Calculated properties

Crystal	Symmetry	Method	Result
C7H17NO2Si	No. 4	r²SCAN+rVV10	unit-cell volume 474.9 Å³; number of formula units Z 2; volume per atom 8.480 Å³
In3CuSc4	No. 229	DFT (PBE)	unit-cell volume 344.2 Å³; number of atoms in the cell 16